| compound | space group | system | functional | result | experiment |
|---|---|---|---|---|---|
| TiTa4Mo | C2/m | +0.75% uniaxial strain along [100] | DFT-r2SCAN | cell length a 10.37 Å; lattice parameter b 3.218 Å; lattice parameter c 6.616 Å; density 13.76 g cm⁻³; ⟨d_NN⟩ 2.775 Å; distance from molybdenum to the closest atom in its first coordination shell 2.737 Å | - |
| ZrMo₂O₈ | P3̄m1, No. 164 | uniaxial strain ε = +1% along [11̄00] | HSE06+D3 | cell length a 5.905 Å; lattice parameter c 6.032 Å; density 3.774 g cm⁻³; ⟨d_NN⟩ 1.772 Å; distance from zirconium to the closest atom in its first coordination shell 2.075 Å; longest Zr bond length in the first coordination shell 2.079 Å | unstrained ZrMo2O8 (monoclinic, C2/c): density 4.771 g/cm³ (powder, X-ray density, X-ray diffraction) |